Computed values

Compound & Symmetry & Functional & Remark & Result \\
\hline
AsIrTe & P2₁3, No. 198 & r²SCAN & - & volume of the unit cell 238.9 Å³; number of formula units Z 4 \\
YTi36Si17N18 & P-6m2 & r²SCAN & - & conventional cell volume (Z = 1) 893.5 Å³ \\
Pt-Mn compound PtMn & Pm3̄m, No. 221 & PET-OMat-S (machine-learned potential) & not the ground state & volume of the conventional unit cell 30.44 Å³; number of formula units Z 1 \\
Ti-Ni-Zn compound TiNiZn₂ & Fm3̄m, No. 225 & MACE-MPA-0 (machine-learned potential) & - & unit cell volume (16 atoms) 216.1 Å³ \\